{"formula": "ordered Hf0.5Zr0.5O2", "sg": "Pc, monoclinic", "case": "Ga substituting for Hf next to Y substituting for Hf, ordered alloy", "xc": "HSE06", "remark": "the host may rearrange around Ga_Hf–Y_Hf(+2); the host may rearrange around Ga_Hf(+1); the host may rearrange around Y_Hf(+1)", "E_bind for Ga_Hf^• + Y_Hf^• ⇌ (Ga_Hf-Y_Hf)^•• (positive if bound) [eV]": 0.96}
{"formula": "MoTa3W4", "sg": "P4/mmm, tetragonal", "case": "Zr substituting for Ta (site 2 of 2), 1 of 12 replaced", "xc": "PBEsol", "ΔE_sub [eV]": 0.7}
{"formula": "Mn5V4Zn", "sg": "P4/mmm, tetragonal", "xc": "r2SCAN", "ΔHf [eV atom⁻¹]": -0.2}
{"formula": "Se2SnTe2Ti", "sg": "C2/m, monoclinic", "xc": "PBEsol", "calculated electronic band gap [eV]": 0.0}
{"formula": "alpha-BLi3O3", "case": "Li vacancy, atomic position 4e: 0.22, 0.02, 0.89", "xc": "r2SCAN with HSE06 band edges", "remark": "further charges may be stable", "unpaired electron number in the q = 0 state": 1, "unpaired electron number in the q = -1 state": 0.00}
{"formula": "Au2CoGeS4", "sg": "Pmn21, orthorhombic", "xc": "PBEsol", "remark": "not the ground state", "magnetic moment per atom [μB/atom]": 0.2}
{"formula": "B2CaNi2", "sg": "C2/c, monoclinic", "xc": "r2SCAN", "optical dielectric constant (real part, 633 nm)": -0.73, "imaginary part of the relative permittivity at 633 nm": 15}
{"formula": "GdRbSe4", "sg": "P4/nbm, tetragonal", "xc": "r2SCAN+rVV10", "conduction-band effective mass parallel to the ab plane [mₑ]": 0.38, "electron mass parallel to the c-axis [mₑ]": 3.7}